{"formula": "CaLa4Mg2", "sg": "R-3m", "xc": "r2SCAN meta-GGA", "real part ε_1 of the complex permittivity for 633 nm light": -13, "imaginary part of the dielectric function at 633 nm": 21}
{"formula": "NaSr4Sb3O12", "sg": "#14", "case": "absolute temperature 300 K", "xc": "r2SCAN meta-GGA", "upper cut-off frequency enclosing 50% of the integrated spectral thermal conductivity κ(ω) for 100 nm grains [1/cm]": 59, "upper cut-off frequency enclosing 90% of the integrated spectral thermal conductivity κ(ω) for 100 nm grains [1/cm]": 271}
{"formula": "PrNiSb2", "sg": "P4/nmm", "xc": "r2SCAN meta-GGA", "B_0 [GPa]": 75}
{"formula": "SbN", "sg": "C2/m", "xc": "rev-vdW-DF2", "D_calc [g cm⁻³]": 3.611, "average nearest-neighbor distance ⟨d_NN⟩ [Å]": 1.993, "cell length a [Å]": 7.094, "b lattice parameter [Å]": 4.109, "angle between the a and c axes of the conventional cell [deg]": 106.5, "mean distance between the antimony site and the 3 closest atoms [Å]": 2.881}
{"formula": "Te3SeO8 (001) deposited on tin dioxide (100)", "xc": "r2SCAN+rVV10 with HSE06 band edges", "valence band offset of Te3SeO8 with respect to SnO2 [eV]": 1.02, "conduction band offset of Te3SeO8 with respect to SnO2 [eV]": 2.08}
{"formula": "C15H14N2O2S", "sg": "#2", "xc": "r2SCAN+rVV10", "energy above the ground-state hull [meV/atom]": 201, "cohesive energy per atom [eV per atom]": 5.03, "D_calc [g cm⁻³]": 1.43}
{"formula": "Zr2AlN", "sg": "#166", "xc": "DFT (PBEsol)", "formation enthalpy [eV per atom]": -1.2}
{"formula": "Ba7Nb4MoO20", "sg": "P3m1", "xc": "r2SCAN meta-GGA", "B [GPa]": 93.3}
{"formula": "Ba2Ti3Ta4O18", "sg": "#14", "xc": "r2SCAN meta-GGA", "average volume per atom [Å^3/atom]": 13}
{"formula": "Ag2Hf(BO3)2", "sg": "C2/m", "case": "electrons", "xc": "r2SCAN + SOC", "maximum S²σ/τ at 300 K [×10¹⁰ W/(m K² s)]": 2.8, "maximum S²σ/τ at 600 K [×10¹⁰ W/(m K² s)]": 7.7, "maximum S²σ/τ at 900 K [×10¹⁰ W/(m K² s)]": 14}
{"formula": "C9H15NO4", "sg": "#2", "xc": "r2SCAN+rVV10 shifted to the HSE06 gap", "refractive index in the long-wavelength limit": 1.64, "high-frequency relative permittivity": 2.70, "refractive index n (λ = 589 nm)": 1.67, "zero-frequency electronic birefringence Δn(0)": 0.213, "birefringence at 589 nm": 0.244, "V_d": 37}
{"formula": "AgCr2BiBr8", "sg": "#97", "xc": "HSE06 hybrid DFT", "remark": "not the ground state; without LO-TO splitting", "highest-frequency Γ mode without LO–TO splitting [1/cm]": 244}
{"formula": "NbNiRhPt", "sg": "#119", "xc": "r2SCAN meta-GGA", "Nb–Pt nearest-neighbor distance [Å]": 2.71, "Nb–Rh nearest-neighbor distance [Å]": 2.71, "Ni–Rh nearest-neighbor distance [Å]": 2.71}
{"formula": "Cu(NH3)2Br", "sg": "#15", "case": "conduction electrons", "xc": "HSE06 + SOC", "thermopower at 900 K for a doping level of 1e+18 cm⁻³ [μV K⁻¹]": -547, "thermopower at 900 K for a doping level of 1e+19 cm⁻³ [μV K⁻¹]": -350, "thermopower at 900 K for a doping level of 1e+20 cm⁻³ [μV K⁻¹]": -166}
{"formula": "Sc2Zr5B12N", "sg": "#166", "xc": "r2SCAN meta-GGA", "net magnetization [μB per atom]": 0.0}
{"formula": "Ag4Cd3Sn(100)", "sg": "#51", "xc": "r2SCAN meta-GGA", "specific surface energy [J/m²]": 0.7}
{"formula": "Pt3Hf2SnS12", "sg": "#12", "xc": "r2SCAN+rVV10", "formation enthalpy [eV per atom]": -0.9}
{"formula": "SrCa2(PO4)2", "sg": "R-3m", "xc": "r2SCAN meta-GGA", "bulk modulus K [GPa]": 106}
{"formula": "Sc4TiVNi6", "sg": "#12", "xc": "PET-OMat-S (machine-learned potential)", "lowest zone-centre optic mode frequency (negative when imaginary) [1/cm]": 32.63}
{"formula": "Y4Rh3Pd", "sg": "#123", "xc": "DFT (PBEsol)", "formation enthalpy [eV per atom]": -0.8}
{"formula": "RuPd2NiGe2", "sg": "P-4m2", "case": "+1.5% uniaxial strain along [001], other dimensions held", "xc": "HSE06 hybrid DFT", "lowest zone-centre optic mode frequency (negative when imaginary) [1/cm]": 77.53}
{"formula": "1T-HfS2", "sg": "P-3m1", "case": "S 2p core level, reference: 2H-TaS2, in space group 194", "xc": "r2SCAN meta-GGA", "binding energy relative to the valence band maximum [eV]": 160.61, "XPS chemical shift [eV]": -0.20, "initial-state CLS [eV]": -0.82, "screening contribution to the core-level shift [eV]": 0.62}
{"formula": "In3GaAs3Sb", "sg": "Amm2", "xc": "MACE-MPA-0 (machine-learned potential)", "Debye temperature Θ_D from the average sound velocity [K]": 212.9}
{"formula": "Zr8Rh3Cu", "sg": "#123", "xc": "r2SCAN meta-GGA", "DOS at E_F [per eV per atom]": 0.67}